CsBC [P6₃/mmc] by GGA-PBEsol → bulk modulus 113 GPa
10H-zinc monosulfide, S and Zn on each other's sites, charge: 0 by r2SCAN meta-GGA → energy to exchange two nearby atoms 7.51 eV